r2SCAN+U gives yttrium manganese chromium oxide (YMnCrO₆) (space group P-31c) an other spins edge below the valence band top of 0.87 eV and an other spins edge above the conduction band bottom of 1.28 eV.

r2SCAN+rVV10 predicts that TiMoTe3F (space group P3m1) has an other spins edge below the valence band top of 0.11 eV and an other spins edge above the conduction band bottom of 0.13 eV.